We ran HSE06 on Pb substituting for In in InAl5Sb6 (space group P3m1) (1 in 4) (remark: doubtful) and found that its net spin moment of the cell is 0.500 μB and its largest spin moment on one atom is 0.107 μB.
We ran r2SCAN+U on melilite-type Ba2MnSi2O7 and found that its isochoric specific heat at 298 K is 0.436 J/(g K).
We ran SevenNet-0 (machine-learned potential) on CsGaCl3 (space group Pm-3m) (started as Pm-3m) and found that its longitudinal speed of sound in a polycrystal is 3.544 km/s, its transverse speed of sound in a polycrystal is 1.950 km/s and its elastic Debye temperature is 212.0 K.
We ran r²SCAN on Zr8Co2C (space group C2/m, no. 12) and found that its net moment is 0.00 μB per atom.
When CrTiF6 (space group I4/mmm, no. 139) is calculated with r2SCAN+U (remark: Some of its fitted couplings may be false, so none of these values can be relied on), the Curie Weiss temperature is -3.7 K.
We ran r2SCAN+U shifted to the HSE06 gap on CuFe(PO4)2 (space group P2_1/m, no. 11) and found that its refractive index at long wavelengths is 2.26, its electronic permittivity is 5.09, its refractive index at 589 nm is 2.42, its birefringence at long wavelengths is 0.746, its birefringence at 589 nm is 1.283 and its onset of direct absorption at 1 per μm is 1.25 eV.
We ran HSE06 on VCo3 (space group P6_3/mmc, no. 194) (-3% equibiaxial strain in (0001)) (remark: doubtful: the average over energy may be far from the value at the Fermi level itself, and can even change the other way) and found that its density of states within about 0.4 eV of the Fermi level is 0.337 states/eV per atom.
When MoSeTe on ZnPS3 is calculated with HSE06 with r2SCAN's spin-orbit shift, the calculated lower sheet's gap is 3.430 eV and the calculated upper sheet's gap is 1.592 eV.
We ran r²SCAN on DyTl7 (space group Fm-3m, no. 225) and found that its shear modulus is 12 GPa and its Young's modulus is 34 GPa.
When half-Heusler YPdBi (space group F-43m) is calculated with r2SCAN shifted to the HSE06 gap, the refractive index at long wavelengths is 4.57, the electronic permittivity is 20.9, the refractive index at 589 nm is 4.44, the onset of direct absorption at 1 per μm is 0.40 eV, the calculated onset above band gap is 0.10 eV and the onset of direct absorption at 10 per μm is 1.19 eV.
We ran HSE06 + spin-orbit coupling on n-type carriers in Ba2Cu2O5 (space group Pna2_1, no. 33) (remark: The electrons are so heavy that they may hop rather than move in bands, which the calculation assumes) and found that its Seebeck coefficient at 300 K (doping 1e+18 per cm³) is -715 μV/K, its Seebeck coefficient at 300 K (doping 1e+19 per cm³) is -516 μV/K, its Seebeck coefficient at 300 K (doping 1e+20 per cm³) is -318 μV/K and its Seebeck coefficient at 300 K (doping 1e+21 per cm³) is -125 μV/K.
We ran r2SCAN+rVV10 on LaTe (space group P6_3/mmc, no. 194) and found that its mean Bader charge (La) is 1.43 e and its mean Bader charge (Te) is -1.43 e.